Computed values

TiBi2PbO6 in R3, using the PbBi2ZrO6 cell parameters by MACE-MPA-0 (machine-learned potential) (remark: without LO-TO splitting) -> ω_max(Γ) 545 cm^-1
β-zinc diphosphate by r²SCAN (remark: has imaginary modes; without LO-TO splitting) -> ω_max(Γ) 1121 cm^-1
NbHf2CN in R3m by PET-MAD-S 1.6 (machine-learned potential) (remark: without LO-TO splitting) -> ω_max(Γ) 590 cm^-1
NaLi2AcBi2 in P-3m1 by r2SCAN+rVV10 (remark: without LO-TO splitting) -> ω_max(Γ) 319 cm^-1
AuCrS2O8 in C2/m by r2SCAN+U (remark: has imaginary modes; without LO-TO splitting) -> ω_max(Γ) 1226 cm^-1
ordered Hg0.5Zn0.5SnP2 in I-4 by PBEsol (remark: without LO-TO splitting) -> ω_max(Γ) 346 cm^-1
Y3Al in Pm-3m by PBEsol (remark: without LO-TO splitting) -> ω_max(Γ) 190 cm^-1
PdNi2S4 in Cmmm, 6 GPa by PBEsol (remark: without LO-TO splitting) -> ω_max(Γ) 322 cm^-1
HgCuAgGeS4 in I-4 by r²SCAN (remark: without LO-TO splitting) -> ω_max(Γ) 366 cm^-1
AlB2-type ScB2 in P6/mmm, -1.6% biaxial strain in the (0001) plane by LDA (remark: without LO-TO splitting) -> ω_max(Γ) 850 cm^-1
ordered In0.6Al0.4P0.6As0.4 in R3m by PBE0 (remark: without LO-TO splitting) -> ω_max(Γ) 443 cm^-1
TlSbF4 in C2, +2% equibiaxial strain in (001) by PBEsol (remark: without LO-TO splitting) -> ω_max(Γ) 483 cm^-1
Ba4GeBr10 in I4/m by PET-OMat-S (machine-learned potential) (remark: without LO-TO splitting) -> ω_max(Γ) 121 cm^-1
Cd2BeS3 in I-4m2 by PBEsol (remark: without LO-TO splitting) -> ω_max(Γ) 520 cm^-1
RhMn3 in Pm-3m, biaxially strained by +2.25% in the (001) plane, cell otherwise fixed by PBEsol (remark: doubtful: the cells may be in different spin or electronic states, so their differences needn't come from the stated change; without LO-TO splitting) -> ω_max(Γ) 275 cm^-1
ordered Ge0.875Si0.125 in P-4m2, uniaxially strained by -1% along [100] by PET-OMAD-S (machine-learned potential) (remark: without LO-TO splitting) -> ω_max(Γ) 384 cm^-1